First-principles data

Compound & Space group & Method & D(E$_{F}$) [per eV per atom] \\
\hline
CaCu8As4 & I4/m & r2SCAN & 0.30 \\
Sc$_{3}$TaNb$_{2}$C$_{6}$ & C2/m, #12 & r2SCAN & 0.13 \\
LaY$_{2}$AcSe$_{4}$ & P2/m, #10 & r2SCAN+rVV10 & 0.45 \\
AgAu$_{6}$Sn$_{2}$ & C2/m, #12 & r2SCAN & 0.32 \\
Sr$_{3}$Ni$_{2}$ & Cmmm, #65 & r2SCAN & 0.57 \\
Y6SbP3S2 & C2/m & r2SCAN & 0.28 \\
Zr4Ti3 & P63/m & r2SCAN & 0.99 \\
ZrPtSn & P63mc & r2SCAN & 0.14 \\
Sc2InAl2 & Cmmm & r2SCAN & 0.55 \\
La$_{2}$ZnSb$_{4}$ & P$\bar{4}$m2, #115 & r2SCAN+rVV10 & 0.37 \\
La2YRu & Cmcm & r2SCAN & 0.73 \\
LiLa$_{2}$Al$_{3}$ & R$\bar{3}$m, #166 & r2SCAN & 0.50 \\